CrB-type CaSi [Cmcm] by DFT (PBEsol) => longest Ca bond length in the first coordination shell 3.864 Å